Calculated properties

Compound	Space group	Theory	Result
orthorhombic CoPd5Si2	#31	r²SCAN	volume of the conventional unit cell (16 atoms) 227.5 Å³
cubic RuRhGa2	#225	LDA	volume of the conventional unit cell 208.2 Å³; number of formula units Z 4
LaSiAl3	I4mm	OFR2	volume of the conventional unit cell (Z = 2) 198.6 Å³; volume per atom 19.86 Å³
cubic Li2BiNi3O8	#212	r²SCAN+U	volume of the conventional unit cell (Z = 4) 588.0 Å³